First-principles data

r2SCAN+rVV10 gives HfPtS2Se2 in P-3m1 a unit cell volume (6 atoms) of 134.2 Å³ and a volume per atom of 22.37 Å³.